r2SCAN run on YMgPtAg [F-43m] finished: reflectance (450 nm) = 32 %, reflectance (550 nm) = 55 %, reflectance (633 nm) = 68 %, reflectance (650 nm) = 70 %
r2SCAN run on RuAl3 [I4/mmm] finished: bulk modulus = 161 GPa
r2SCAN run on USbS [P4/nmm] finished: states at Fermi level with spin-orbit coupling = 0.51 per eV per atom
r2SCAN+rVV10 run on InSbO2F4 [P2/c] finished: shear modulus = 46 GPa, Young's modulus = 111 GPa
r2SCAN+rVV10 run on LaZrSb [I4/mmm] finished: states at the Fermi level = 0.76 per eV per atom
r2SCAN run on Sr2ScZn3Sn4 [P-4m2] finished: unscreened plasma energy of free electrons = 4.35 eV, least unscreened plasma energy over polarisations = 1.30 eV, lowest plasmon = 12.15 eV, sunlight absorbed by an opaque piece = 45 %, daylight through a 10 nm film = 25 %, width of hyperbolic range = 0.61 eV
r2SCAN+SOC run on HfSnGe2O8 [Cmmm] finished: hole mass (harmonic mean over directions) = 1.564 m_e
SevenNet-0 (machine-learned potential) run on ordered Mg0.75Cd0.25 [Fm-3m] finished: volume = 21.9 Å³/atom
HSE06 run on Na3Tb2ScTe6 [C2/m] (remark: 4f levels left out) finished: calculated band gap = 1.63 eV
r2SCAN+rVV10 run on NiVTe4 [C2/m] finished: net moment = 0.00 μB/atom
r2SCAN with HSE06 band edges run on LuY3O6 [C2], Ni_Lu, site 2a at 0 0 0, in the growth that favours it most (remark: further charges may be stable) finished: formation energy with Fermi level in mid gap = 1.29 eV
r2SCAN+D3(BJ) run on BaAgGa3 [I4mm], +0.8% biaxial strain in the (001) plane finished: density of states within about 0.2 eV of the Fermi level = 0.395 states/eV per atom, energy relative to the unstrained cell = 0.424 meV/atom, mean in-plane stress, positive in tension = 0.573 GPa